Simulation summary

compound  space group  case  theory  remark  result
Cu3(CO3)2(OH)2  P2_1/c  -  r2SCAN  -  gap slope with pressure 11.7 meV/GPa; computed gap slope with log volume -0.51 eV; log moment slope with log volume 0.02; hydrostatic bulk modulus 43.4 GPa
NiPd3P2  Ibam  -  r2SCAN  -  energy of formation -0.43 eV/atom
Ac3CeNa4S8  R-3m  -  r²SCAN+rVV10 shifted to the HSE06 gap  -  refractive index at long wavelengths 2.02; electronic permittivity 4.08; refractive index at 589 nm 2.07; birefringence at long wavelengths 0.085; birefringence at 589 nm 0.094; Abbe number 29
Cs2F5Sb  Cmcm  -  r2SCAN  -  electrons per atom (filled shells, Cs 5p) 5.9; band centre from the valence band top (filled shells, Cs 5p) -6.30 eV; electrons per atom (filled shells, Sb 5s) 1.6; band centre from the valence band top (filled shells, Sb 5s) -5.18 eV; electrons per atom (filled shells, Sb 5p) 1.3; band centre from the valence band top (filled shells, Sb 5p) -3.53 eV
NaLiB2N2H10  P-1  -  r²SCAN+rVV10  -  energy of formation -0.44 eV/atom
hafnium orthosilicate  I4_1/amd  vacancy–vacancy complex (V_O–V_O)  HSE06  -  transition level above valence band (+4/+2) 3.31 eV; transition level below conduction band (+4/+2) 3.93 eV; transition level above valence band (+2/+1) 3.38 eV; transition level below conduction band (+2/+1) 3.86 eV; transition level above valence band (+1/0) 4.09 eV; transition level below conduction band (+1/0) 3.15 eV
AsInSSe3  P1  -  r²SCAN+rVV10  -  elastic constant (C45) -0.2 GPa; elastic constant (C46) 0.0 GPa; elastic constant (C56) 1.9 GPa
Al16Pt9Y2  Immm  -  r2SCAN  -  states at the Fermi level per eV per atom of its element (Y 4d) 0.45; states at the Fermi level per eV per atom of its element (Pt 5d) 0.12; states at the Fermi level per eV per atom of its element (Al 3p) 0.20
RhIr2Ga4  I4/mmm  -  r2SCAN  -  unscreened plasma energy of free electrons 4.87 eV; least unscreened plasma energy over polarisations 4.19 eV; lowest plasmon 19.94 eV; sunlight absorbed by an opaque piece 39 %; daylight through a 10 nm film 24 %; width of hyperbolic range 0.00 eV
Cr7Nd8O24Y  P-1  -  r²SCAN+U  4f moments left out  net moment 0.07 μB/atom
2H-tungsten telluride  P6_3/mmc  interstitial tungsten (W_i)  r²SCAN+rVV10 with HSE06 band edges  -  unpaired electrons (charge +1) 1
MgN2Zr  R-3m  lithium atom occupying a magnesium lattice site (Li_Mg)  r²SCAN with HSE06 band edges  -  transition level above valence band (0/-1) 0.01 eV; transition level below conduction band (0/-1) 2.04 eV